{"formula": "SrGd2O4 (001)/Ca2GeO4 (100) interface", "xc": "r²SCAN+rVV10", "interface separation energy [J m-2]": 0.98, "d_min (film–substrate) [Å]": 2.32, "dipole-induced potential shift at the interface [eV]": 1.29}
{"formula": "Fm-3m TiC(100) on Fm-3m NdSb(100), fit 2", "xc": "r²SCAN+rVV10", "interface separation energy [J m-2]": 1.56, "d_min (film–substrate) [Å]": 2.24, "work function difference (TiC minus NdSb) [eV]": 0.718}
{"formula": "NbAs2 (20-1)/TiSi (001) interface", "xc": "r²SCAN+rVV10", "interface separation energy [J m-2]": 2.08, "d_min (film–substrate) [Å]": 2.34, "work function difference (NbAs2 minus TiSi) [eV]": 1.02}
{"formula": "Rh (110)/WC (10-10) interface", "xc": "r²SCAN+rVV10", "interface separation energy [J m-2]": 4.67, "d_min (film–substrate) [Å]": 1.95, "work function difference (Rh minus WC) [eV]": -0.798}
{"formula": "AgAlTe2 (101)/HfS2 (0001) interface", "xc": "r²SCAN+rVV10", "interface separation energy [J m-2]": 0.19, "d_min (film–substrate) [Å]": 3.50, "dipole-induced potential shift at the interface [eV]": -0.12}
{"formula": "TiO (001)/Ru (0001) interface", "xc": "r²SCAN+rVV10", "interface separation energy [J m-2]": 3.38, "d_min (film–substrate) [Å]": 2.31, "work function difference (TiO minus Ru) [eV]": -2.22}
{"formula": "ZnF2 (110)/TmNiSb (110) interface", "xc": "r²SCAN+rVV10", "interface separation energy [J m-2]": 1.18, "d_min (film–substrate) [Å]": 2.17, "dipole-induced potential shift at the interface [eV]": 1.39}
{"formula": "BaPdS2 (010)/MgI2 (0001) interface, fit 2", "xc": "r²SCAN+rVV10", "interface separation energy [J m-2]": 0.245, "d_min (film–substrate) [Å]": 3.57, "dipole-induced potential shift at the interface [eV]": 0.0202}